N2H8ThW6S20Br14 (No. 2)
functional: HSE06+D3
E_form: -0.6 eV/atom

Zr3AlC2 MAX phase (No. 194)
functional: DFT-r2SCAN
E_form: -0.9 eV/atom

Sr2CuAl7 (No. 115)
functional: revTPSS
E_form: -0.2 eV/atom

Rb2LiMnH6 (No. 164)
functional: DFT-r2SCAN
E_form: -0.3 eV/atom

BaCoRhP2 (No. 119)
functional: DFT-PBEsol
E_form: -0.9 eV/atom

BaPd3Al5 (No. 63)
functional: DFT-r2SCAN
E_form: -0.7 eV/atom

LiRhS2 (R-3m)
functional: RPA@r2SCAN
E_form: -1.0 eV/atom

Ba3CuAg2O6 (C2/m)
functional: DFT-PBEsol
E_form: -1.6 eV/atom

Cu2Ga2Ge (No. 164)
functional: DFT-r2SCAN
E_form: 0.1 eV/atom

Mg4ZnSeTe4 (I-4m2)
functional: DFT-r2SCAN
E_form: -1.0 eV/atom

PdAu5In2 (Pmm2)
functional: DFT-r2SCAN
E_form: -0.2 eV/atom

CdSSe (Se fraction 0.25) (No. 186), random substitutional alloy
functional: r2SCAN+rVV10
E_form: -0.8 eV/atom

A15 Mo3Ir
functional: vdW-DF-C09
remark: doubtful: it includes the strain energy of another functional's geometry
E_form: -0.1 eV/atom

NaPSe3 (No. 2)
functional: PBEsol+D3
remark: doubtful: it includes the strain energy of another functional's geometry
E_form: -0.4 eV/atom

La2CoGa (No. 160)
functional: DFT-PBEsol
E_form: -0.3 eV/atom

MgNiAgIn (No. 111)
functional: SCAN+rVV10
remark: doubtful: it includes the strain energy of another functional's geometry
E_form: -0.2 eV/atom

Ti4CoIr (No. 123)
functional: DFT-r2SCAN
E_form: -0.5 eV/atom

Pt2VS6 (C2/m)
functional: rVV10
E_form: -0.6 eV/atom

Pu3PO3 (No. 148)
functional: DFT-r2SCAN
E_form: -2.8 eV/atom

Sc2Ga4O9 (No. 12)
functional: DFT-HSE06
E_form: -2.6 eV/atom

Cs4Na3LiSe4 (No. 121)
functional: DFT (LDA)
E_form: -1.3 eV/atom

Cs2Te3 (No. 36)
functional: r2SCAN+rVV10
E_form: -0.9 eV/atom

La3Au5Si2 (No. 12), NM calculation
functional: DFT-r2SCAN
E_form: -0.8 eV/atom

Tl3PbCl5 (P41)
functional: r2SCAN+rVV10
E_form: -1.3 eV/atom

YInPb2O7 (No. 74)
functional: r2SCAN+rVV10
E_form: -1.8 eV/atom

C6H6AgN3O5 (No. 2)
functional: r2SCAN+rVV10
E_form: -0.4 eV/atom

YNi2Ga4 (No. 139)
functional: DFT-PBEsol
E_form: -0.4 eV/atom

YInGa2Cl6 (R3)
functional: r2SCAN+rVV10
E_form: -1.5 eV/atom

Mg3ZrPt4 (No. 51)
functional: DFT-r2SCAN
E_form: -1.0 eV/atom

Sn2BiSbSe5 (No. 8)
functional: DFT-r2SCAN
E_form: -0.3 eV/atom

CsBrF2 (No. 166)
functional: DFT (LDA)
remark: doubtful: it includes the strain energy of another functional's geometry
E_form: -2.1 eV/atom

LuAs3O9 (No. 9)
functional: r2SCAN+rVV10
E_form: -1.8 eV/atom